* B5PAsSb3 in R3m, #160, biaxial ε_∥ = +0.75%, (10-10) plane: HSE06 cell parameter along the c axis 43.77 Å, mass density 5.476 g/cm^3, nearest-neighbor distance averaged over all atoms 2.112 Å, distance from boron to the closest atom in its first coordination shell 1.947 Å, longest B bond length in the first coordination shell 2.294 Å, strain perpendicular to the (10-10) plane -0.247 %
* 4Hb-TaS2 in P63/mmc, -2.25% biaxial strain in the (11-20) plane: r2SCAN+D3(BJ) cell parameter along the c axis 23.23 Å, mass density 7.351 g/cm^3, nearest-neighbor distance averaged over all atoms 2.445 Å, distance from sulfur to the closest atom in its first coordination shell 2.443 Å, longest S bond length in the first coordination shell 2.467 Å, strain perpendicular to the (11-20) plane 0.849 %; vs lab value: unstrained TaS2 (4Hb, P63/mmc): a = 3.332, c = 23.62 Å; unstrained TaS2 (hexagonal): density 6.86 g/cm³ (298 K)